DFT results

orthorhombic V5W3Pd4 (Imm2, orthorhombic) by r2SCAN+SOC (remark: doubtful: it includes the strain energy of another functional's geometry) => formation enthalpy -0.1 eV per atom
triclinic MgNiZn11 (P-1, triclinic), substitutional gallium impurity at the zinc site (next to 10 Zn), substitution level 1/22 by BEEF-vdW => density of electronic states g(E) within roughly 0.4 eV on either side of the Fermi level 0.327 states/eV per atom
double perovskite LiSm2IrO6 by hybrid DFT (HSE06) => optical permittivity ε_opt 5.19, refractive index (RI) 2.28, birefringence 0.153, R (below Eg) 0.152, electronic contribution to the polarizability 16.3 Å³ per formula unit
hexagonal CsSnBi (P6_3mc, hexagonal) by r2SCAN+rVV10 => energy above the convex hull 12 meV per atom, cohesive energy 2.64 eV per atom, mass density 5.96 g cm⁻³, spin-orbit-corrected formation energy per atom -0.371 eV per atom
orthorhombic Y4PdSi3 (Pmm2, orthorhombic) by DFT (r2SCAN) => total magnetic moment per atom 0.0 Bohr magnetons per atom
orthorhombic RhVO4 (Cmmm, orthorhombic) by DFT (r2SCAN) => ρλ figure of merit along the worst transport axis 21.9 ×10⁻¹⁶ Ω m², transport spin polarization Pt 58 %
tetragonal BaHfN2 (P4/nmm, tetragonal), hafnium self-interstitial by hybrid DFT (HSE06) (remark: further charges may be stable) => (0/+1) charge transition level above the VBM 2.29 eV, (0/+1) charge transition level below the CBM 0.00 eV
GaAl3N4 (Pm) by DFT (r2SCAN) => C44 129 GPa, C55 114 GPa, C66 114 GPa, C15 0.0 GPa, C25 -1.2 GPa, C35 0.7 GPa